DFT results

Formula & Space group & System & Method & Result \\
\hline
trigonal NiCuAl4 & P3m1 & -1% biaxial strain in the (10-10) plane & r2SCAN & unit cell dimension c 12.28 Å; ρ_calc 4.671 g/cc; average nearest-neighbor distance 2.531 Å; minimum first-shell distance around Ni 2.438 Å; distance from nickel to the furthest atom in its first coordination sphere 2.787 Å; perpendicular strain ε_⊥ along the (10-10) normal 0.886 % \\
TiNb3W3Al & R3 & -0.75% uniaxial strain along [11-20] & r2SCAN & unit cell dimension c 8.860 Å; ρ_calc 11.34 g/cc; average nearest-neighbor distance 2.611 Å; minimum first-shell distance around Ti 2.828 Å; distance from titanium to the furthest atom in its first coordination sphere 2.862 Å; ⟨ε_⊥⟩ 0.223 % \\
Nb7Co6 & R-3m & +2% uniaxial strain along [1-100] & r2SCAN & unit cell dimension c 25.68 Å; ρ_calc 9.023 g/cc; average nearest-neighbor distance 2.526 Å; minimum first-shell distance around Nb 2.496 Å; distance from niobium to the furthest atom in its first coordination sphere 3.195 Å; ⟨ε_⊥⟩ -0.505 % \\